Computed values

crystal & space group & method & result \\
\hline
MgFe6Ge6 & P6/mmm & r2SCAN & isochoric heat capacity (50 K) 65 J/(mol K); isochoric heat capacity (100 K) 183 J/(mol K); isochoric heat capacity (200 K) 276 J/(mol K); isochoric heat capacity (298 K) 300 J/(mol K); isochoric heat capacity (600 K) 318 J/(mol K); isochoric heat capacity (1000 K) 322 J/(mol K) \\
rhombohedral SrLa3Al8 & R3m & r2SCAN & energy above hull 7 meV/atom; cohesive energy 4.00 eV/atom; states at Fermi level 0.65 per eV per atom; unenhanced Sommerfeld coefficient 18.4 mJ/(mol K²); density 4.41 g/cm³ \\